First-principles data

With HSE06+D3, we obtain for zinc-blende Ge₀.₅Si₀.₅ a formation energy of 0.0 eV/atom. With PBEsol+DMFT at 600 K, we obtain for orthorhombic LiBa₃RuNb₄O₁₅ (space group Pmc2₁) (double counting: following, bands: pbesol, kelvin: 600) a magnetic ions' share of the states at the poorer edge of the gap by DMFT, taken as 0 if there is no gap or a wide band sets it of 0.00 %. With WC, we obtain for S at the O position (site 2 of 5) in monoclinic Y₂VO₅ (space group C2/c) (site fraction 1/20) (remark: doubtful: it includes the strain energy of another functional's geometry) a substitution energy of 2.9 eV. Calculations on Gd₃GaO₆ (110) (Cmc2₁)/NaHoS₂ (0001) (R3̄m) with r2SCAN+rVV10 yield a work of separation of 1.08 J/m², a shortest distance across of 2.18 Å and an interface dipole of 0.91 eV.